First-principles data

r²SCAN run on Zr2Fe3Ni4 (C2/m) finished: field gradient Vzz (Zr) = 4.69 ×10²¹ V/m², field gradient's asymmetry (Zr) = 0.06, quadrupole coupling size (Zr) = 19.9 MHz, highest NQR line (Zr) = 5.98 MHz, field gradient Vzz (Ni) = -2.08 ×10²¹ V/m², field gradient's asymmetry (Ni) = 1